We ran r²SCAN+rVV10 on Gd3RuO7 [Cmcm, orthorhombic] (remark: the magnetic order is undecided) and found that its largest atomic magnetic moment is 6.87 μB, its saturation magnetic polarisation Js is 0.33 T and its ferromagnetic stabilization energy relative to the lowest competing magnetic order is -8 meV per magnetic atom.
When VSi4C5 [P3m1] is calculated with GGA-PBEsol (remark: without LO-TO splitting), the highest optical phonon frequency at Γ is 870 cm-1.
When the Mössbauer hyperfine parameters of 119Sn in Ba2Pt2Sn [C2/c, monoclinic] is calculated with r²SCAN, the Sn Mössbauer isomer shift with respect to CaSnO3 or SnO2 is 1.85 mm/s, the quadrupolar splitting for Sn is 0.41 mm/s, the EFG tensor eigenvalue Vzz for Sn is -4.39 ×10²¹ V/m² and the electric field gradient asymmetry η at the tin nucleus is 0.88.
We ran r²SCAN on Cu4Mo5O17 [P-1, triclinic] and found that its calculated smallest direct band-gap energy Eg,dir is 0.90 eV.
We ran r²SCAN on the (100) face of Ba3GeO5 [I4/mcm, tetragonal] and found that its surface energy σ is 0.79 J/m².
We ran r²SCAN on Tl2(IO3)3 [P-1, triclinic] and found that its 45 component of the elastic stiffness tensor in Voigt notation is 4.6 GPa, its 46 component of the elastic stiffness tensor in Voigt notation is -0.7 GPa and its 56 component of the elastic stiffness tensor in Voigt notation is 0.3 GPa.
We ran r²SCAN on Ba2Ag5Zn3 [P-4m2, tetragonal] and found that its L* value is 88, its a* is -3, its CIELAB b* (+ yellow, − blue) is 5 and its CIELAB chroma C* is 6.
We ran r²SCAN on Au4InSn3 [P2/c, monoclinic] and found that its (ρλ)_max (worst transport axis) is 9.70 ×10⁻¹⁶ Ω m².
We ran r²SCAN on MgZr5Ni6 [Immm] and found that its (ρλ)_max (worst transport axis) is 21.0 ×10⁻¹⁶ Ω m².
We ran r²SCAN on InAl3(BO3)4 [R32, rhombohedral] (T = 300 K) and found that its frequency ω at which the normalized cumulative κL of 100 nm grains reaches 50% is 166 cm-1 and its frequency ω at which the normalized cumulative κL of 100 nm grains reaches 90% is 357 cm-1.
We ran r²SCAN on La2MgGa [P4/mmm, tetragonal] and found that its DOS at the Fermi level is 1.11 per eV per atom.
We ran r²SCAN on La2Ni3GaSi4 [P-4m2, tetragonal] and found that its Im ε_inter at ħω = 0.5 eV is 41, its Im ε_inter at ħω = 0.75 eV is 27, its Im ε_inter at ħω = 1 eV is 20, its Im ε_inter at ħω = 1.25 eV is 21, its Im ε_inter at ħω = 1.5 eV is 19 and its Im ε_inter at ħω = 2 eV is 16.